| formula | symmetry | theory | collinear spin Hall conductivity from r2SCAN with spins parallel to the spin current [ħ/e S/cm] | σ<sub>SH</sub> (r2SCAN) [ħ/e S/cm] |
|---|---|---|---|---|
| Hf<sub>5</sub>N<sub>2</sub> | C2/c, no. 15 | r2SCAN, intrinsic part, bands filled at 300 K | 92 | -196 |